Within r²SCAN+U, the (010) Sc2V4O9 surface in P2/c, no. 13 (top layer 3 O, then 4 O, from the bulk band edges) is found to have a surface IP of 5.25 eV.

Within r²SCAN+rVV10, GaSbTe2 in R-3m, no. 166 is found to have a CIE L* of 88, a CIELAB a* of 3, a CIELAB b* of -5 and a CIE 1976 a,b chroma of 6.

ZrTi2Ni2Pd2As4 in Pm, no. 6 was studied in DFT-r2SCAN, where its 4d orbital population per Pd atom (occupied states) equals 9.2, its occupied Pd 4d band center relative to the Fermi level equals -3.73 eV, its 4s orbital population per As atom (occupied states) equals 1.6, its occupied As 4s band center relative to the Fermi level equals -12.15 eV, its 4p orbital population per As atom (occupied states) equals 3.8 and its occupied As 4p band center relative to the Fermi level equals -4.31 eV.

Within DFT-HSE06, the (001) tetragonal LiErO2 surface (top layer O, then LiEr, from the bulk band edges) (remark: 4f levels left out) is found to have a surface IP of 5.20 eV.

Within r²SCAN + spin-orbit coupling, YFe8Al4 in I4/mmm, no. 139 is found to have a magnetocrystalline anisotropy energy per unit volume of 0.043 MJ/m³, a magnetic anisotropy ΔE of 0.0061 meV per magnetic atom, an anisotropy field of 0.089 T, a magnetic hardness parameter κ of 0.19, an upper bound on (BH)_max of 80 kJ/m³ and a spin contribution to the magnetization of 1.21 T.

Cu2Ga2SeTe3 in P1, no. 1 was studied in DFT-PBEsol (remark: doubtful: it relaxed to a cell whose proportions differ from the given one's by over 8%), where its cell volume per atom equals 25.5 Å³/atom.

Within DFT-HSE06, the (001) TaCu surface in P4/nmm, no. 129 (15.1 Å film) is found to have a theoretical bandgap of 0.00 eV.

Within r²SCAN, from the Fermi surface, Ru3Rh7 in P-6m2 is found to have a mean intraband plasma frequency of 7.20 eV.

Within LAK, Mo4Ge3Sn in Amm2, no. 38 (at 1 GPa) is found to have an electronic DOS in a window of about ±0.2 eV centered on the Fermi energy of 0.699 states/eV per atom.

Within DFT-HSE06, a nitrogen dopant on a selenium site in α-tin selenide in Pnma, no. 62 is found to have a (-/0) acceptor level above the valence band of 0.00 eV and a (-/0) acceptor level below the conduction band of 1.04 eV.

Y4Ge2C in Cmce, no. 64 was studied in DFT-r2SCAN, where its principal EFG component V_zz at the Ge site equals -5.89 ×10²¹ V/m², its EFG asymmetry parameter η at the Ge site equals 0.26, its absolute value of the nuclear quadrupole coupling constant of germanium equals 27.9 MHz, its highest NQR transition frequency for Ge equals 4.63 MHz, its principal EFG component V_zz at the C site equals 1.12 ×10²¹ V/m² and its EFG asymmetry parameter η at the C site equals 0.12.

gamma-calcium sulfate in P6_422, no. 181 (at 600 K) was studied in DFT-r2SCAN, where its force from third-order IFCs as % of that from second-order IFCs at classical thermal displacements equals 19.

TiRuRhGe in F-43m, no. 216 was studied in MACE-MPA-0 (machine-learned potential), where its frequency of the lowest Γ-point optical mode (negative values denote imaginary frequencies) equals 177.3 cm^-1.

Within DFT-PBEsol, Rb2K2AuBr2Cl in P2/m, no. 10 (+3.6% biaxial strain in the (001) plane) is found to have a mean in-plane normal stress in the tension-positive convention of 0.588 GPa.

Within G0W0@r²SCAN (with r²SCAN's spin-orbit coupling added), cubic gallium arsenide is found to have a theoretical E_g^dir (G0W0+SOC) of 1.46 eV and a theoretical E_g,dir − E_g (G0W0+SOC) of 0.00 eV.

Within DFT-HSE06, CsNb2PS10 in Pc, no. 7 is found to have a theoretical bandgap of 2.46 eV.

Within r²SCAN+rVV10, Bi2RuO5(O2) in P-1, no. 2 is found to have a largest local moment of 0.57 μB, a net magnetization of 0.08 T and an absolute DOS spin polarization at E_F of 79 %.

the (001) NaAgF4 surface in I4/mcm, no. 140 (top layer a half-occupied layer of Na, then 2 F) was studied in DFT-r2SCAN, where its γ_surf equals 0.50 J/m2.

O on N's site next to a vacancy of N in wurtzite GaN in P63mc was studied in DFT-HSE06, where its complex binding energy for p-type limit, E_F = E_v (isolated defects minus complex) equals -1.21 eV, its complex binding energy for E_F = E_v + E_g/2 (isolated defects minus complex) equals -0.39 eV, its complex binding energy for n-type limit, E_F = E_c (isolated defects minus complex) equals 0.89 eV and its complex binding energy for neutral defects (isolated defects minus complex) equals 0.89 eV.

Within r²SCAN+rVV10, Fm-3m Ag (111) on top of P-3m1 MgCl2 (0001) is found to have a shortest interatomic distance across the interface of 3.23 angstrom and an interface dipole (ID) of 0.716 eV.

Within r²SCAN+rVV10, C2H8B2F6LiNO in Cmcm, no. 63 is found to have an average QTAIM atomic volume of Li of 2.9 Å3, an average QTAIM atomic volume of B of 1.1 Å3, an average QTAIM atomic volume of C of 9.1 Å3, an average QTAIM atomic volume of O of 16.1 Å3, an average QTAIM atomic volume of N of 9.1 Å3 and an average QTAIM atomic volume of H of 5.2 Å3.

Within r²SCAN+rVV10, LaMg5Sb4 in P-3m1 is found to have a 11 component of the elastic stiffness tensor in Voigt notation of 75.9 GPa, a 12 component of the elastic stiffness tensor in Voigt notation of 44.1 GPa, a 13 component of the elastic stiffness tensor in Voigt notation of 31.2 GPa, a 33 component of the elastic stiffness tensor in Voigt notation of 82.6 GPa, a 44 component of the elastic stiffness tensor in Voigt notation of 23.1 GPa and a 14 component of the elastic stiffness tensor in Voigt notation of 0.2 GPa.

Within r²SCAN+rVV10 with HSE06 band edges, Li on Be's site in Zn3BeTe4 in P-43m is found to have a (-/0) acceptor level above the valence band of 0.10 eV and a (-/0) acceptor level below the conduction band of 2.68 eV.

Within r²SCAN+U, Na2Mn(SO4)2 in C2/c, no. 15 is found to have a m_e* (5° from a*) of 0.54 m_e, an electron effective mass at 5° from the c axis of 0.60 m_e and a b-axis electron effective mass of 0.61 m_e.

Within r²SCAN with HSE06 band edges, Cr on Ge's site in zinc-blende GeSi in F-43m (in the growth that favours it most) is found to have an energy of defect formation with the Fermi level at the gap centre of 3.07 eV.

Within DFT-r2SCAN, EuNpP2 in R-3m, no. 166 is found to have an imaginary dielectric function ε_2 (interband only) at 1.25 eV of 8.3, an imaginary dielectric function ε_2 (interband only) at 1.5 eV of 8.9 and an imaginary dielectric function ε_2 (interband only) at 2 eV of 8.7.

In2GaAl3P6 in P31m, no. 157 was studied in r²SCAN+D3(BJ)-ATM, where its theoretical bandgap equals 1.84 eV.

La5YMg6 in Cmmm, no. 65 was studied in DFT-r2SCAN, where its principal EFG component V_zz at the Y site equals 0.27 ×10²¹ V/m² and its EFG asymmetry parameter η at the Y site equals 0.97.

Within DFT-r2SCAN, Sc3ZrP4 in Cmmm is found to have a ρλ along the worst axis of 21.9 ×10⁻¹⁶ Ω m².

ZrTaAlC in P-6m2, no. 187 was studied in DFT-r2SCAN, where its NN Ta–C separation equals 2.19 angstrom, its NN Zr–C separation equals 2.28 angstrom, its NN Ta–Al separation equals 2.86 angstrom and its NN Zr–Al separation equals 3.01 angstrom.

Within r²SCAN+SOC, TiMoCAs in P6_3mc, no. 186 is found to have a theoretical bandgap of 0.00 eV.

Sc6Rh5Ga in Immm, no. 71 was studied in DFT-r2SCAN, where its orbital-resolved DOS at E_F for Sc 3d (eV⁻¹ per Sc atom) equals 0.34, its orbital-resolved DOS at E_F for Rh 4d (eV⁻¹ per Rh atom) equals 0.34, its orbital-resolved DOS at E_F for Ga 4s (eV⁻¹ per Ga atom) equals 0.094 and its orbital-resolved DOS at E_F for Ga 4p (eV⁻¹ per Ga atom) equals 0.44.